* rhombohedral GeSi6C7 (R3m), fixed SnSi6C7 cell: HSE06 calculated band-gap energy 2.58 eV
* triclinic V4O5F7 (P1): r2SCAN+U conduction-band effective mass at 5° to the b direction 0.92 m_0, effective mass of electrons at an angle of 4° to [10−1] 3.0 m_0
* ADP (ammonium dihydrogen phosphate) (I-42d): r2SCAN pressure derivative of the band gap 141 meV/GPa, calculated derivative of the band gap with respect to ln V -4.60 eV, calculated derivative of the smallest direct gap with respect to ln V -4.74 eV, hydrostatic bulk modulus 32.6 GPa [observed: bulk modulus 27.9 GPa]
* cubic Nb3In2C (P4132): r2SCAN bulk modulus B 181 GPa
* tetragonal SrCu2O4 (I41/a), neutral vacancy on the Sr sublattice (V(Sr)), Sr-rich limit: r2SCAN formation energy of the unrelaxed defect 10.67 eV, change in total magnetization 2 μB
* monoclinic Ba3PdAl10O20 (C2/m), conduction-band electrons: HSE06+SOC (remark: The electrons are so heavy that they may hop rather than move in bands, which the calculation assumes) Seebeck coefficient S at T = 900 K and doping concentration 1e+18 cm⁻³ -793 uV/K, Seebeck coefficient S at T = 900 K and doping concentration 1e+19 cm⁻³ -594 uV/K, Seebeck coefficient S at T = 900 K and doping concentration 1e+20 cm⁻³ -396 uV/K, Seebeck coefficient S at T = 900 K and doping concentration 1e+21 cm⁻³ -201 uV/K
* orthorhombic PbBi4Ta2O11Te (Pmc21): Meep, on r2SCAN with the gap of HSE06 wire-grid polarizer extinction ratio at 248 nm 45.0 dB, TM transmittance of the wire-grid polarizer at 248 nm 41 %
* β-tin selenide, conduction-band electrons: r2SCAN+SOC (remark: The undoped crystal's own electrons and holes change the coefficient by 10 μV/K or more up to 10¹⁹ per cm³ at 600 K and up to 10¹⁹ at 900 K, and the second set's often at heavier doping and lower temperature too. Those values, of which some even have their sign reversed, hang on the gap, and on giving electrons and holes the same relaxation time. r2SCAN usually makes a gap too narrow. HSE06 gives these bands a gap of 0.45 eV) maximum PF/τ at room temperature 13 ×10¹⁰ W/(m K² s), maximum PF/τ at 600 K 47 ×10¹⁰ W/(m K² s), maximum PF/τ at 900 K 93 ×10¹⁰ W/(m K² s)
* monoclinic Y6CTe3Se2 (C2/m): r2SCAN+rVV10 real relative permittivity (n² − k²) at 633 nm 2.9, imaginary permittivity ε″ at 633 nm 5.6
* tetragonal ZnBeSi2N4 (I-4), Be-on-Zn antisite (Be(Zn)), under the most favorable growth conditions for the defect: r2SCAN with HSE06 band edges (remark: further charges may be stable; Its formation energy is below zero at every Fermi level, so either the crystal takes up this defect in bulk, or a competing phase that would limit it isn't listed) defect formation energy at mid-gap -0.12 eV
* Co2Si(100) on top of In2O3(100): r2SCAN+rVV10 minimum distance across the interface d_min 1.77 Å
* C22H14O3 (Cc): r2SCAN+rVV10 E above hull 271 meV atom⁻¹, cohesive energy (E_coh) 5.45 eV per atom, ρ_calc 1.45 g/cm³
* monoclinic CdZn2Se3 (P21/m), two-dimensional crystal, 1L: HSE06+D3 cleavage energy 0.27 J/m²
* orthorhombic Sc8RuBi2 (Immm): r2SCAN plasma frequency 1.89 eV, rms electron group velocity at EF 2.11 ×10⁵ m/s, electrical resistivity times electron MFP 32.5 ×10⁻¹⁶ Ω m², minimum unscreened plasma frequency 1.37 eV, largest principal value of ωp 2.43 eV, ρ × λ (best axis) 21.0 ×10⁻¹⁶ Ω m²
* monoclinic Ag2NbMo2Te6 (C2/m): r2SCAN+rVV10 ρ_calc 7.95 g/cm³, formation energy with respect to competing phases 104 meV atom⁻¹, cohesive energy (E_coh) 3.86 eV per atom, electronic DOS g(EF) 0.26 per eV per atom
* orthorhombic RhPd5Pt6 (Immm): r2SCAN+SOC magnetocrystalline anisotropy constant 4.42 MJ/m³, magnetocrystalline anisotropy energy 5.0 meV per magnetic atom, magnetic anisotropy field HK 33 T, magnetic hardness parameter κ 6.99, theoretical maximum energy product 23 kJ/m³, spin magnetization μ₀M 0.34 T
* ScAuZnIn (F-43m): r2SCAN calculated band-gap energy 0.00 eV
* chalcopyrite ZnSiP2 (I-42d), P on Zn's site: r2SCAN with HSE06 band edges FWHM at room temperature of the luminescence from hole capture by a centre of charge 0 0.38 eV
* rhombohedral Pb3Ge10Te10S3 (R3): r2SCAN+rVV10 modulus of elasticity in shear 21 GPa, E 52 GPa
* rhombohedral MgRh2RuO6 (R3): r2SCAN total magnetic moment per atom 0.20 Bohr magnetons per atom
* orthorhombic Pd3Pt9Al4 (Amm2): EAM (force field) (remark: doubtful) cell volume per atom 14.9 Å³ per atom
* tetragonal KPb14MoS16 (I4/mmm): r2SCAN+rVV10 ρ_calc 7.13 g/cm³, formation energy with respect to competing phases 31 meV atom⁻¹, cohesive energy (E_coh) 3.79 eV per atom
* Cs2PbSi (Cmcm): PBEsol cell volume per atom 41.3 Å³ per atom
* rhombohedral BeZn4S5 (R3m): PBEsol (remark: without LO-TO splitting) highest Γ-point phonon frequency 595 cm⁻¹
* trigonal HfPtS2Se2 (P-3m1), Sb-for-Se substitution (Sb(Se)), 1 of 8 replaced: r2SCAN (remark: doubtful: it includes the strain energy of another functional's geometry) substitutional energy 1.01 eV
* tetragonal WFe3Si2 (P4/mmm): r2SCAN modulus of elasticity in shear 149 GPa, E 366 GPa, Poisson's ratio (μ) 0.23, ρ_calc 10.1 g/cm³, hydrostatic bulk modulus 225 GPa, universal elastic anisotropy index 0.15
* triclinic magnesium pyroborate: r2SCAN average atomic basin volume of magnesium from Bader analysis 4.7 Å3, average atomic basin volume of boron from Bader analysis 1.5 Å3, average atomic basin volume of oxygen from Bader analysis 14.6 Å3
* SrPt2Bi2 (P21/m): r2SCAN+rVV10 Sr 4d PDOS at EF (states/eV/Sr atom) 0.30, Pt 5d PDOS at EF (states/eV/Pt atom) 0.29, Bi 6s PDOS at EF (states/eV/Bi atom) 0.043, Bi 6p PDOS at EF (states/eV/Bi atom) 0.42
* Ag4Cu2Sn2SOTe6 (Cm): r2SCAN ΔEf -0.21 eV per atom
* rhombohedral InAgSSe (R-3m): r2SCAN effective mass of electrons 0.12 m_0
* orthorhombic HfSnS3 (Pnma), Sn-on-Hf antisite (Sn(Hf)): r2SCAN+rVV10 with HSE06 band edges N_unpaired (q = 0) 0.00, N_unpaired (q = -1) 1, N_unpaired (q = -2) 0.00
* trigonal CsNaZn2P2 (P-3m1): PET-OMat-S (machine-learned potential) lowest ω_opt(Γ) (< 0 if imaginary) 49.57 cm⁻¹, average κL at room temperature 2.373 W/(m·K), κL perpendicular to c at room temperature 3.250 W/(m·K), c-axis phonon thermal conductivity κph at room temperature 0.617 W/(m·K), average lattice thermal conductivity of the isotopically pure crystal at room temperature 2.417 W/(m·K)